First-principles data

| formula | symmetry | system | theory | remark | result |
|---|---|---|---|---|---|
| HfO6V3 | R-3, no. 148 | - | r2SCAN | - | formation energy from the elements -2.88 eV atom⁻¹ |
| Cl2DyErGe | P3m1, no. 156 | - | r2SCAN+rVV10 | - | d_NN(Er–Cl) 2.78 Å; d_NN(Dy–Cl) 2.80 Å; d_NN(Er–Ge) 2.81 Å |
| 1T-TaS2 contact to 1L bismuth telluride | - | - | r2SCAN+rVV10 | - | unrelaxed work of separation W_sep 0.276 J/m2; interlayer distance 3.319 Å; contact work function 5.205 eV |
| interface between iridium(111) and yttrium fluoride (001) | - | - | r2SCAN+rVV10 with HSE06 band edges | - | barrier height Φ_Bn 5.10 eV |
| Pb3Hg5Se8 | P3m1 | - | PET-OMAD-S (machine-learned potential) | without LO-TO splitting | top zone-centre optical mode 174 cm⁻¹ |
| C20H20N6NiO10 | P-1 | - | r2SCAN+rVV10 | - | d_NN(O–H) 0.98 Å; d_NN(N–H) 1.02 Å; d_NN(C–H) 1.07 Å; d_NN(O–N) 1.23 Å; d_NN(C–O) 1.26 Å; d_NN(C–N) 1.32 Å |
| KNa2O(OH) | I4mm | Na on K's site, in the growth that favours it most | r2SCAN with HSE06 band edges | - | defect formation enthalpy with the Fermi energy at midgap 0.37 eV |
| O4TiZr | P21212, no. 18 | - | r2SCAN | - | longitudinal e_max 0.01 C m⁻²; effective d_33 along the optimum direction 0.6 pC/N; highest piezoelectric d constant for shear deformation 6.1 pC/N; hydrostatic charge coefficient d_h (absolute value) 0.0 pC/N; maximum longitudinal piezoelectric voltage coefficient 1.0 mV m/N; largest squared electromechanical coupling coefficient for thickness vibration 0.0 % |
| Pb7Tl2 | P-31m, no. 162 | - | r2SCAN | - | Fermi-level DOS including spin-orbit effects 0.48 per eV per atom |
| Pd3Sn(110) [Pm-3m] on a CuBSe2(101) [I-42d] substrate | - | - | r2SCAN+rVV10 | - | minimum interfacial distance 2.41 Å; interfacial dipole shift -0.19 eV |
| aluminum titanate (010) [Cmcm] with a rubidium hydride (110) [Fm-3m] overlayer | - | - | r2SCAN+rVV10 with HSE06 band edges | - | valence band offset of the film with respect to the substrate 3.00 eV; conduction band offset of the film with respect to the substrate 2.18 eV |
| As3Ni5Sr | Cmcm, no. 63 | - | r2SCAN | - | B_0 133 GPa |
| BaRhAsO6 | P312 | - | r2SCAN | - | B/G 2.47; longitudinal wave speed c_L 5.58 km s⁻¹; shear wave velocity 2.86 km s⁻¹; average speed of sound 3.20 km s⁻¹; Debye temperature 393 K; minimum lattice contribution to the thermal conductivity 1.1 W m-1 K-1 |
| stannite Cu2MgS4Sn | - | - | r2SCAN+rVV10 | - | crystal density 4.07 g/cm^3; ΔE vs. competing phases 29 meV per atom; cohesive energy 3.95 eV atom⁻¹ |
| K3SnSe3 | P21/c | - | r2SCAN+rVV10 | - | dE_g/dP 60.4 meV/GPa; theoretical band gap volume deformation potential -1.22 eV; theoretical logarithmic volume derivative of the minimum direct bandgap -1.30 eV; bulk modulus B 20.3 GPa |
| C2MgO6Sn | R-3, no. 148 | - | r2SCAN | - | theoretical minimum direct band gap with spin-orbit coupling 4.18 eV |
| Nd4Ni7In8 | Cmmm | - | r2SCAN | - | average volume per atom 19.9 Å^3/atom |
| In2SSeTe | Pm | - | HSE06+D3(BJ) | doubtful: it includes the strain energy of another functional's geometry | formation energy from the elements -0.56 eV atom⁻¹ |
| Au3In4Sr | P4/mmm, no. 123 | - | r2SCAN | - | theoretical band gap 0.00 eV |
| GeMg2P4Sn | I-4, no. 82 | - | HSE06 | - | magnetic moment per atom 0.00 Bohr magnetons per atom |
| CoHfPtRh | Pmmm, no. 47 | - | r2SCAN | - | Fermi-level DOS including spin-orbit effects 0.39 per eV per atom; cohesive energy E_c including the spin-orbit interaction 6.03 eV atom⁻¹ |
| Ge5O12Si | Cm, no. 8 | at 4.5 gigapascals | r2SCAN | - | distance from oxygen to the furthest atom in its first coordination sphere 1.765 Å; ΔV/V_0 -9.840 % |
| CoRh2Sr7 | Cmc21, no. 36 | double counting: fixed, bands: pbesol, kelvin: 600 | PBEsol+DMFT at 600 K with a fixed double counting | - | minimum of the magnetic-ion character at the VBM and at the CBM (DMFT, 0 if gapless or if the gap is set by a wide band) 0.00 % |
| C3Si2Ta | P3m1, no. 156 | +2% [0001] uniaxial strain | HSE06 | - | lowest Γ-point phonon frequency excluding acoustic modes (imaginary reported as negative) 63.31 cm⁻¹ |